Simulation summary

## La4CuZn (P4/mmm)
r2SCAN results
site moments (Cu): -0.03 μB
site moments (Zn): -0.07 μB